Simulation summary

| compound | space group | case | theory | remark | result |
|---|---|---|---|---|---|
| Rb2Zn2AsP | P-6m2 | As on Zn's site, site 1c at 1/3 2/3 0 | r²SCAN+rVV10 with HSE06 band edges | further charges may be stable | number of unpaired electrons in the +1 charge state 0.00; number of unpaired electrons in the 0 charge state 1; number of unpaired electrons in the -1 charge state 0.00 |
| Ga$_3$Nb$_{12}$Ni | Pmmm, no. 47 | - | r2SCAN | - | theoretical electronic band gap 0.00 eV |
| F$_4$KNp | Cmmm, no. 65 | - | r2SCAN | - | magnetic moment per atom 0.00 Bohr magnetons per atom |
| Cu$_6$PdPt | P4/mmm, no. 123 | - | r2SCAN | - | ΔE$_f$ -0.13 eV per atom |
| Cl$_6$CsKV | Cm, no. 8 | - | r²SCAN+U+rVV10 | - | average Bader charge of Cs 0.87 e; average Bader charge of K 0.90 e; average Bader charge of V 1.95 e; average Bader charge of Cl -0.62 e |
| Ir$_3$MgSb$_4$Sr$_2$ | P$\bar{4}$m2, no. 115 | - | r2SCAN | - | bulk resistivity times mean free path along the axis where the product is largest 27.4 ×10⁻¹⁶ Ω m² |
| CeNaS$_3$Tl | P2$_1$/m, no. 11 | - | r²SCAN+rVV10 | - | hole effective mass along a 0.98 m₀; hole effective mass along the b axis 2.2 m₀; hole effective mass m$_h$* normal to the (001) plane 23 m₀ |
| La3Pd2Sn4 | C2/m | - | r2SCAN | - | nearest-neighbour bond length d(Pd–Sn) 2.71 Å; nearest-neighbour bond length d(La–Pd) 3.15 Å; nearest-neighbour bond length d(La–Sn) 3.32 Å |
| aluminum phosphate | P2$_1$, no. 4 | - | r2SCAN | - | powder d$_{eff}$ 0.16 pm/V; largest nonlinear optical coefficient d with fundamental and second harmonic polarised in the same direction 0.26 pm/V; Miller's delta 0.121 pm/V |
| Ca2LaMn2O7 | Cmcm | - | r²SCAN+U | - | Ca 3d partial density of states at the Fermi level per eV per Ca atom 0.002; La 5d partial density of states at the Fermi level per eV per La atom 0.002; La 4f partial density of states at the Fermi level per eV per La atom 0.001; Mn 3d partial density of states at the Fermi level per eV per Mn atom 0.16; O 2p partial density of states at the Fermi level per eV per O atom 0.032 |
| Fe$_2$Hf$_2$Ti$_3$ | C2/m, no. 12 | - | r²SCAN + SOC | - | μ$_{orb}$ of Hf (spins ∥ [1 0 −0.06]) -0.001 Bohr magnetons |
| AgAlY | Imm2, no. 44 | - | r2SCAN | - | nearest-neighbour bond length d(Ag–Al) 2.65 Å; nearest-neighbour bond length d(Y–Al) 3.11 Å; nearest-neighbour bond length d(Y–Ag) 3.13 Å |